Simulation summary

With HSE06 + spin-orbit coupling, we obtain for electrons in ZrC<sub>5</sub>H<sub>5</sub>Br<sub>3</sub> in P-1, triclinic (remark: The electrons are so heavy that they may hop rather than move in bands, which the calculation assumes) a Seebeck coefficient at 600 K and a carrier concentration of 1e+18 cm⁻³ of -786 μV/K, a Seebeck coefficient at 600 K and a carrier concentration of 1e+19 cm⁻³ of -588 μV/K, a Seebeck coefficient at 600 K and a carrier concentration of 1e+20 cm⁻³ of -389 μV/K and a Seebeck coefficient at 600 K and a carrier concentration of 1e+21 cm⁻³ of -184 μV/K.